Computed values

With r2SCAN+rVV10 with HSE06 band edges, we obtain for the 2D heterostructure In2Se3-oct/molybdenum trioxide (remark: unreliable, as it has next to no gap) an electron barrier from the lower sheet into the upper of 1.01 eV.
With PBE0, we obtain for the (Sr$_{\mathrm{Zr}}$ + Ta$_{\mathrm{Zr}}$) complex in m-ZrO$_2$ a transition level above valence band (-1/-2) of 5.31 eV.